Calculated properties

formula  symmetry  case  theory  remark  result  experimental value
monoclinic KErW2O8  -  calculated at 300 K  r²SCAN  -  frequency at 50% cumulative lattice thermal conductivity 55 cm⁻¹; frequency at 90% cumulative lattice thermal conductivity 320 cm⁻¹  -
C13H14ClN3O3Pt  P-1  -  r2SCAN+rVV10  -  formation energy -0.22 eV/atom  -
YAlCO  P63mc  -  r2SCAN shifted to the HSE06 gap  -  long-wavelength limit of the optical refractive index n∞ 2.51; high-frequency dielectric constant 6.30; RI at 589 nm 2.68; birefringence Δn at long wavelengths 0.209; optical anisotropy Δn (589 nm) 0.283; direct absorption onset at α = 1 μm⁻¹ 3.13 eV  -
MgNi6Al8  R-3  -  r²SCAN  -  real part of the dielectric function at 633 nm 0.50; imaginary part of the relative permittivity at 633 nm 11  -
Sb2OTe2  C2/m  -  r2SCAN+rVV10  -  average net Bader charge per Sb atom 1.08 e; average net Bader charge per O atom -1.28 e; average net Bader charge per Te atom -0.44 e  -
Pd3PtIn4  R-3m  -  r²SCAN  -  bare conduction-electron plasma energy Ep 7.48 eV; lowest unscreened intraband plasma energy over electric-field directions 7.20 eV; lowest volume plasmon energy Ep 11.55 eV; −ε1/ε2 at 633 nm 0.47; solar absorptivity of the opaque material 30 %; visible transmittance T_vis at a film thickness of 10 nm 43 %  -
Ho10Mn13C18  I-43m  -  r²SCAN  metallic, and in good metals electrons carry most of the heat  B/G ratio 1.45; longitudinal speed of sound 5.84 km/s; sound velocity vT (shear mode) 3.50 km/s; average speed of sound 3.88 km/s; θ_Debye 496 K; amorphous limit of the lattice thermal conductivity 1.3 W/(m K)  -
Zr4Pd3Au  Pm  -  r²SCAN  -  elastic modulus c44 58.4 GPa; elastic modulus c55 11.1 GPa; elastic modulus c66 65.4 GPa; elastic modulus c15 -2.0 GPa; elastic modulus c25 0.2 GPa; elastic modulus c35 -0.9 GPa  -
CeSiO4  I41/amd  holes  HSE06 with spin–orbit coupling  -  thermoelectric power at 300 K and a carrier density of 1e+18 cm⁻³ 744 uV/K; thermoelectric power at 300 K and a carrier density of 1e+19 cm⁻³ 546 uV/K; thermoelectric power at 300 K and a carrier density of 1e+20 cm⁻³ 348 uV/K; thermoelectric power at 300 K and a carrier density of 1e+21 cm⁻³ 155 uV/K  -
MgCd2ZnSe4  I-4  CB electrons  HSE06 with spin–orbit coupling  -  maximum S²σ/τ at 300 K 1.6 ×10¹⁰ W/(m K² s); maximum S²σ/τ at 600 K 4.3 ×10¹⁰ W/(m K² s); maximum S²σ/τ at 900 K 7.6 ×10¹⁰ W/(m K² s)  -
Y2NiIrIn4  Amm2  -  r²SCAN  -  CIE 1976 lightness 77; CIE 1976 a* coordinate 1; b* 2; chroma C* 2  -
LiTa3B8  P6/mmm  -  r²SCAN  -  Ta 5d projected DOS at the Fermi level (states/eV per Ta atom) 0.52; B 2p projected DOS at the Fermi level (states/eV per B atom) 0.11  -
HfMnCoRh  F-43m  -  GGA-PBEsol  -  formation energy -0.35 eV/atom  -
Ti3Ru4Si  R-3m  -  r²SCAN  -  EFG tensor eigenvalue Vzz for Si 0.01 ×10²¹ V/m²  -
Zn5Ga2  I4/mmm  -  r²SCAN  -  Zn 3d projected DOS at the Fermi level (states/eV per Zn atom) 0.009; Ga 4s projected DOS at the Fermi level (states/eV per Ga atom) 0.088; Ga 4p projected DOS at the Fermi level (states/eV per Ga atom) 0.26  -
La3Au4Al7  C2/m  -  r²SCAN  -  compression modulus 92 GPa  -
SrF2(110)/AgCoO2(10-10) interface  -  -  r2SCAN+rVV10  -  ideal work of separation 0.621 J/m^2; shortest interatomic distance across the interface 2.48 Å; dipole-induced potential shift at the interface -0.748 eV  -
Hf3Zn2Ga4  C2/m  -  r²SCAN  -  gallium 4p occupation number per atom 2.6; EF-referenced center of mass of the occupied Ga 4p partial DOS -3.86 eV  -
Sn3SbSe6  P21/m  119Sn Mössbauer spectrum  r2SCAN+rVV10  -  site-averaged isomer shift δIS (CaSnO3 or SnO2 reference) 2.57 mm/s  -
Li4Ca2MgSi2N6  C2/m  holes  HSE06 with spin–orbit coupling  -  maximum S²σ/τ at 300 K 19 ×10¹⁰ W/(m K² s); maximum S²σ/τ at 600 K 34 ×10¹⁰ W/(m K² s); maximum S²σ/τ at 900 K 40 ×10¹⁰ W/(m K² s)  -
NaB(OH)4  P21/c  -  r2SCAN+rVV10  -  avg. Bader vol. (Na) 8.3 Å³; avg. Bader vol. (H) 2.1 Å³; avg. Bader vol. (B) 1.2 Å³; avg. Bader vol. (O) 16.3 Å³  -
Ba2Mg(BO3)2  R-3m  -  HSE06  -  high-frequency dielectric constant 3.18; refraction index 1.78; optical anisotropy Δn 0.111; R (below Eg) 0.079; electronic polarizability αe 13.8 Å³ per formula unit  -
Fe4OF7  Cm  -  r2SCAN+U shifted to the HSE06 gap  -  long-wavelength limit of the optical refractive index n∞ 1.68; high-frequency dielectric constant 2.83; RI at 589 nm 1.74; birefringence Δn at long wavelengths 0.186; optical anisotropy Δn (589 nm) 0.262; direct absorption onset at α = 1 μm⁻¹ 3.09 eV  -
γ-GaSe  -  -1% [1-100] uniaxial strain  HSE06+D3  -  cell parameter along the c axis 24.54 Å; density 4.970 g cm⁻³; average nearest-neighbor distance ⟨dNN⟩ 2.448 Å; shortest center-to-vertex distance in the Ga coordination polyhedron 2.448 Å; largest Ga–ligand distance in the first coordination shell 2.456 Å; avg. transverse strain εT 0.009 %  unstrained GaSe (hexagonal, P63/mmc): density 5.03 g/cm³; unstrained GaSe (rhombohedral, R3m): a = 3.746, c = 23.91 Å (298 K, hexagonal axes)